formula, space group, theory, result
Ba2NiRuTe6, "P2_1/m, monoclinic", DFT (r2SCAN), unit cell volume (20 atoms) 610.4 Å³
Sr2RhIr3Ga4, "P-4m2, tetragonal", DFT (r2SCAN), unit cell volume 190.1 Å³; number of atoms in the cell 10